DFT results

Q: What does r2SCAN give for Sr₂In₃ in Cmce, no. 64?
A: The interband ε2 at 0.5 eV is 53, the interband ε2 at 0.75 eV is 49, the interband ε2 at 1 eV is 28, the interband ε2 at 1.25 eV is 22, the interband ε2 at 1.5 eV is 23 and the interband ε2 at 2 eV is 18.